Simulation summary

| Formula | Space group | System | Method | Result | lab value |
|---|---|---|---|---|---|
| Mo3Se8Ta | P-6m2, #187 | Br dopant on a Se site (Br_Se) (site 4 of 4), 1 in every 24 substituted | GFN1-xTB (tight binding) | density of states within about 0.4 eV of the Fermi level 0.388 states/eV per atom | - |
| interface between W(110) and Al2O3(100) (β-gallia structure) | - | - | r²SCAN+rVV10 with HSE06 band edges | electron barrier 2.36 eV | W on Al2O3: Schottky barrier for electrons 3.9 eV (film, STM hot-electron injection) |
| Ni4PtY | Cmmm, #65 | - | r2SCAN | unscreened plasma energy of free electrons 4.36 eV; least unscreened plasma energy over polarisations 4.19 eV; plasmonic quality −ε1/ε2 at 633 nm 0.29; sunlight absorbed by an opaque piece 35 %; daylight through a 10 nm film 21 %; width of hyperbolic range 0.00 eV | - |
| MgMnO7P2 | P2_1/c, #14 | - | r²SCAN+U | electron density of states mass 0.50 m_e; effective density of conduction states at 300 K 8.8e+18 per cm³; distance to the next conduction band of its spin 0.57 eV; hole mass 11 m_e; hole density of states mass 9.4 m_e; effective density of valence states at 300 K 7.3e+20 per cm³ | - |
| NbPtIr4 | F-43m | - | r2SCAN | lowest optical phonon at the zone centre (negative if imaginary) -99.73 cm⁻¹ | - |
| NiIrCuGa | F-43m | - | r2SCAN | plasma frequency 5.21 eV; rms Fermi velocity 5.37 ×10⁵ m/s; resistivity times mean free path 12.1 ×10⁻¹⁶ Ω m² | - |
| 1T-PdSe2 | - | at 2 GPa | HSE06+D3(BJ) | lowest optical phonon at the zone centre (negative if imaginary) 122.4 cm⁻¹ | - |
| CdO | R3m | - | r2SCAN | energy above hull 84 meV/atom; cohesive energy 3.13 eV/atom; density 6.54 g/cm³ | CdO (rock-salt, Fm-3m): density 8.15 g/cm³; CdO (rocksalt, Fm-3m): cohesive energy 3.2 eV per atom |